Computed values

With r²SCAN, we obtain for tetragonal Sc₂Mg₃Zr (space group P4/mmm) an E above hull of 54 meV atom⁻¹, a cohesive energy of the solid of 3.14 eV/atom, a Fermi-level density of states of 0.76 per eV per atom, a band value of the electronic specific heat coefficient of 10.68 mJ/(mol K²) and a ρ_calc of 3.09 g/cm³.
With r²SCAN, we obtain for monoclinic PdAg₂Au₆ (space group C2/m) an E above hull of 68 meV atom⁻¹, a cohesive energy of the solid of 3.39 eV/atom, a Fermi-level density of states of 0.26 per eV per atom, a band value of the electronic specific heat coefficient of 5.58 mJ/(mol K²), a ρ_calc of 15.67 g/cm³ and a ΔE_f with SOC of -0.014 eV/atom.
With r²SCAN, we obtain for hexagonal FeNi₄Rh (space group P6/mmm) an E above hull of 75 meV atom⁻¹, a cohesive energy of the solid of 4.80 eV/atom, a Fermi-level density of states of 0.64 per eV per atom, a band value of the electronic specific heat coefficient of 9.12 mJ/(mol K²) and a ρ_calc of 9.45 g/cm³.
With r²SCAN, we obtain for tetragonal Ni₆GaSi (space group P4/mmm) an E above hull of 0.0 meV atom⁻¹, a cohesive energy of the solid of 4.79 eV/atom, a Fermi-level density of states of 0.63 per eV per atom, a band value of the electronic specific heat coefficient of 12.00 mJ/(mol K²) and a ρ_calc of 8.70 g/cm³.
With r2SCAN+rVV10, we obtain for Si₀.₆₇B₀.₃₃O₁.₈₃ glass (remark: a learned potential made the glass) a vibrational entropy at 300 K of 1.66 k_B per atom and a zero point energy E_ZP of 113 meV atom⁻¹.
Calculations on rhombohedral KAl₃(SO₄)₂(OH)₆ (space group R-3m) with r²SCAN yield a S_vib(50 K) of 13 J/(mol K), a S_vib(100 K) of 60 J/(mol K), a S_vib(200 K) of 187 J/(mol K), a S_vib(298 K) of 312 J/(mol K), a S_vib(600 K) of 619 J/(mol K) and a S_vib(1000 K) of 894 J/(mol K). Experimentally, it has a standard entropy of 328 J/(mol K) (alunite, 298 K, synthetic, almost stoichiometric).
With PBEsol+DMFT at 600 K with a fixed double counting, paramagnetic, we obtain for FeSi-type manganese monosilicide a band gap of the paramagnetic state from DMFT of 0.0 eV, a correlation-induced mass enhancement calculated with DMFT of 2.05, a γ_DMFT per f.u. of 13.3 mJ/(mol K²), a largest unscreened (instantaneous) local moment along one axis within DMFT of 2.05 Bohr magnetons and a largest long-time local moment (z component, paramagnetic DMFT) of 0.81 Bohr magnetons. Experiment gives MnSi (P213) a band gap of 0 eV (a metal, no gap) and a Sommerfeld coefficient of 36 mJ/(mol K²) (from C/T extrapolated to 0 K).
Calculations on tetragonal Ni₂B (dinickel boride) (space group I4/mcm) with PBEsol+DMFT yield an electronic specific heat coefficient of 5.598 mJ/(mol K²).
Calculations on tetragonal Zn₃CoFe₈O₁₆ (space group P-4m2) with r2SCAN, quasi-harmonic to first order, at constant pressure, with the electrons' part, if any yield a C_P (r²SCAN, T = 300 K) of 560 J/(mol K).
With r²SCAN, we obtain for L21 ScPd₂Al a C_v(50 K) of 34.0 J/(mol K), a C_v(100 K) of 64.8 J/(mol K), a C_v(200 K) of 87.6 J/(mol K), a C_v(298 K) of 94.0 J/(mol K), a C_v(600 K) of 98.4 J/(mol K) and a C_v(1000 K) of 99.2 J/(mol K).
With r²SCAN, we obtain for Ca6Pt2O (space group P21/c) an E above hull of 62 meV atom⁻¹, a cohesive energy of the solid of 4.19 eV/atom, a Fermi-level density of states of 0.32 per eV per atom, a band value of the electronic specific heat coefficient of 6.84 mJ/(mol K²), a ρ_calc of 4.71 g/cm³ and a ΔE_f with SOC of -1.206 eV/atom.
With PBEsol+DMFT, we obtain for trigonal Co₃Ag₄Cu₅ (space group P3m1) an electronic specific heat coefficient of 82.55 mJ/(mol K²).
With r²SCAN, we obtain for Ba3Pt2 (space group R-3c) an E above hull of 42 meV atom⁻¹, a cohesive energy of the solid of 4.24 eV/atom, a Fermi-level density of states of 0.52 per eV per atom, a band value of the electronic specific heat coefficient of 6.15 mJ/(mol K²), a ρ_calc of 6.84 g/cm³ and a ΔE_f with SOC of -0.683 eV/atom.
Calculations on trigonal SrMgZn₂Ga₂ (space group P-3m1) with r²SCAN yield an E above hull of 41 meV atom⁻¹, a cohesive energy of the solid of 2.36 eV/atom, a Fermi-level density of states of 0.31 per eV per atom, a band value of the electronic specific heat coefficient of 4.44 mJ/(mol K²) and a ρ_calc of 5.13 g/cm³.
With r²SCAN, we obtain for Ca8RhAu2 (space group C2/m) an E above hull of 73 meV atom⁻¹, a cohesive energy of the solid of 3.03 eV/atom, a Fermi-level density of states of 0.89 per eV per atom, a band value of the electronic specific heat coefficient of 23.0 mJ/(mol K²), a ρ_calc of 4.19 g/cm³ and a ΔE_f with SOC of -0.413 eV/atom.
Calculations on tetragonal Mn₂Pu₃N₆ (space group I4/mmm) with r²SCAN yield an E above hull of 0.0 meV atom⁻¹, a cohesive energy of the solid of 5.28 eV/atom, a Fermi-level density of states of 0.68 per eV per atom, a band value of the electronic specific heat coefficient of 17.7 mJ/(mol K²), a ρ_calc of 11.57 g/cm³ and a ΔE_f with SOC of -1.214 eV/atom.
Calculations on trigonal NiSnBi₂ (space group P3m1) with PBEsol+DMFT yield an electronic specific heat coefficient of 6.492 mJ/(mol K²).
With r²SCAN, we obtain for MnNi5Al4 (space group P4/mmm) an E above hull of 19 meV atom⁻¹, a cohesive energy of the solid of 4.67 eV/atom, a Fermi-level density of states of 0.45 per eV per atom, a band value of the electronic specific heat coefficient of 10.7 mJ/(mol K²) and a ρ_calc of 6.39 g/cm³.
With r²SCAN, we obtain for Ti4VIr3 (space group I4/mmm) an E above hull of 4 meV atom⁻¹, a cohesive energy of the solid of 6.43 eV/atom, a Fermi-level density of states of 0.41 per eV per atom, a band value of the electronic specific heat coefficient of 7.76 mJ/(mol K²), a ρ_calc of 11.59 g/cm³ and a ΔE_f with SOC of -0.833 eV/atom.
With r²SCAN, we obtain for tetragonal Ba₂SrAu₂ (space group P4/mbm) an E above hull of 16 meV atom⁻¹, a cohesive energy of the solid of 3.20 eV/atom, a Fermi-level density of states of 0.71 per eV per atom, a band value of the electronic specific heat coefficient of 8.30 mJ/(mol K²), a ρ_calc of 6.98 g/cm³ and a ΔE_f with SOC of -0.653 eV/atom.
Calculations on monoclinic Sc₃Ni₃Si (space group C2/m) with r²SCAN yield an E above hull of 77 meV atom⁻¹, a cohesive energy of the solid of 4.97 eV/atom, a Fermi-level density of states of 0.70 per eV per atom, a band value of the electronic specific heat coefficient of 11.55 mJ/(mol K²) and a ρ_calc of 5.03 g/cm³.
With r²SCAN, we obtain for hexagonal TiMnGe (space group P-62m) an E above hull of 0.0 meV atom⁻¹, a cohesive energy of the solid of 4.51 eV/atom, a Fermi-level density of states of 0.36 per eV per atom, a band value of the electronic specific heat coefficient of 2.52 mJ/(mol K²) and a ρ_calc of 6.37 g/cm³.
With r²SCAN, we obtain for monoclinic NaSrBO₃ (sodium strontium orthoborate) (space group P2₁/c) a S_vib(50 K) of 7.8 J/(mol K), a S_vib(100 K) of 32.4 J/(mol K), a S_vib(200 K) of 82.8 J/(mol K), a S_vib(298 K) of 122.4 J/(mol K), a S_vib(600 K) of 206.4 J/(mol K) and a S_vib(1000 K) of 276.6 J/(mol K).
With r²SCAN, we obtain for Mg2Nb2Ir3 (space group R-3m) an E above hull of 53 meV atom⁻¹, a cohesive energy of the solid of 5.87 eV/atom, a Fermi-level density of states of 0.32 per eV per atom, a band value of the electronic specific heat coefficient of 5.32 mJ/(mol K²), a ρ_calc of 10.92 g/cm³ and a ΔE_f with SOC of -0.490 eV/atom.
Calculations on crystalline PtAl with r²SCAN yield a relative formation volume of -7.00 %, a ΔH_f of -214 kJ/mol, an energy relative to the lowest-energy decomposition products of -15.8 kJ/mol, an E-modulus of 219 GPa, a bulk modulus B of 203 GPa and a modulus of elasticity in shear of 83 GPa.
With r²SCAN, we obtain for rhombohedral KAsF₆ (potassium hexafluoroarsenate) (space group R-3) a S_vib(50 K) of 30.4 J/(mol K), a S_vib(100 K) of 76.0 J/(mol K), a S_vib(200 K) of 149.6 J/(mol K), a S_vib(298 K) of 207.2 J/(mol K), a S_vib(600 K) of 328.8 J/(mol K) and a S_vib(1000 K) of 426.4 J/(mol K).
With r²SCAN, we obtain for orthorhombic CeRhGe (space group Pnma) an E above hull of 25 meV atom⁻¹, a cohesive energy of the solid of 5.38 eV/atom, a Fermi-level density of states of 0.45 per eV per atom, a band value of the electronic specific heat coefficient of 3.18 mJ/(mol K²) and a ρ_calc of 8.96 g/cm³.
Calculations on dolomite-type barium titanium borate (BaTi(BO3)2) with r²SCAN yield a S_vib(50 K) of 18 J/(mol K), a S_vib(100 K) of 53 J/(mol K), a S_vib(200 K) of 122 J/(mol K), a S_vib(298 K) of 179 J/(mol K), a S_vib(600 K) of 311 J/(mol K) and a S_vib(1000 K) of 426 J/(mol K).
With r²SCAN, we obtain for monoclinic BaVO₂(AsO₄) (space group P2₁/c) a C_v(50 K) of 35.1 J/(mol K), a C_v(100 K) of 78.3 J/(mol K), a C_v(200 K) of 134.1 J/(mol K), a C_v(298 K) of 164.7 J/(mol K), a C_v(600 K) of 203.4 J/(mol K) and a C_v(1000 K) of 216.0 J/(mol K).
With PBEsol+DMFT, we obtain for C54 titanium digermanide (TiGe2) (space group Fddd) (-1% equibiaxial strain in (001)) an electronic specific heat coefficient of 2.940 mJ/(mol K²).
With r2SCAN+rVV10, we obtain for tetragonal La₅BiAs₄ (space group I4/mmm) an E above hull of 38 meV atom⁻¹, a cohesive energy of the solid of 5.28 eV/atom, a Fermi-level density of states of 0.06 per eV per atom, a band value of the electronic specific heat coefficient of 1.4 mJ/(mol K²), a ρ_calc of 6.48 g/cm³ and a ΔE_f with SOC of -1.695 eV/atom.
Calculations on tetragonal TiRh₄Zn₂Mg (space group P4/mmm) (lattice fixed to that of TiRh₄Zn₂Al) with PBEsol+DMFT yield an electronic specific heat coefficient of 7.240 mJ/(mol K²).